Computed values

NaGeO(AsO$_4$) (space group C2/c) (600 K) was studied in r²SCAN, where its grain-interior phonon thermal conductivity parallel to a at 100 nm grain size equals 2.5 W/mK, its lattice contribution to the thermal conductivity along b within one grain of size 100 nm equals 2.4 W/mK and its c-axis κ$_{ph}$ within one 100 nm crystallite equals 3.0 W/mK. TaNbC2 (space group P-6m2) (at 10 GPa) was studied in HSE, where its electronic DOS in a window of about ±0.2 eV centered on the Fermi energy equals 0.272 states/eV per atom and its Fermi velocity averaged over the Fermi surface equals 7.027 10⁵ m/s.